First-principles data

Compound	Space group	Theory	Result
triclinic PbGa15RhSn7O40	P1	r²SCANh	unit cell volume 769.3 Å³; number of formula units Z 1; volume per atom 12.02 Å³
rhombohedral Rb3ScAl2Sb3H3	R3	PET-OMat-S (machine-learned potential)	conventional cell volume (hexagonal axes) 1055 Å³; number of atoms in the cell 36; volume per atom 29.30 Å³
monoclinic Mg2SnGeO4	Cm	DFT (PBEsol)	unit cell volume 204.3 Å³; number of formula units Z 2
tetragonal hafnium monochloride	P4/nmm	r²SCAN+D4	conventional cell volume 84.16 Å³; number of atoms in the cell 4